- SrCu2GeS2Se2 in C2, #5: HSE06 hybrid DFT ΔEf -0.87 eV atom⁻¹
- Ba2SrCaSe3S in C2/m, #12, C2/m order with 50% unlike pairs: DFT (PBEsol) ΔEf -2.06 eV atom⁻¹